Calculated properties

MgCuSn (F-43m)
functional: Eliashberg theory (on r2SCAN's linear response, with PBEsol's spin-orbit correction)
Sommerfeld coefficient γ (r2SCAN, SOC-corrected where applicable): 2.97 mJ/(mol K²)
anisotropic Eliashberg T_c (r2SCAN, with any spin-orbit correction): 0.0 K
electron-phonon mass enhancement parameter λ at the r2SCAN level, after any spin-orbit coupling correction: 0.28
T_c (iso. Eliashberg, r2SCAN, incl. any SOC correction): 0.0 K
electron–phonon coupling constant times mean square phonon energy: 97.9 meV²
α²F-weighted log-average phonon energy from r2SCAN, including any correction for SOC: 15.6 meV

tetragonal Li5Ba3Cu2 (P4/mbm, #127)
functional: r2SCAN with the coupling to phonons
Sommerfeld coefficient γ (r2SCAN, SOC-corrected where applicable): 13.93 mJ/(mol K²)

orthorhombic Sc3As2S (Immm, #71)
functional: r2SCAN with the coupling to phonons
Sommerfeld coefficient γ (r2SCAN, SOC-corrected where applicable): 4.88 mJ/(mol K²)

trigonal TiNi3Al2 (P-3m1, #164), spin-orbit: if heavy
functional: r2SCAN with the coupling to phonons
Sommerfeld coefficient γ (r2SCAN, SOC-corrected where applicable): 4.97 mJ/(mol K²)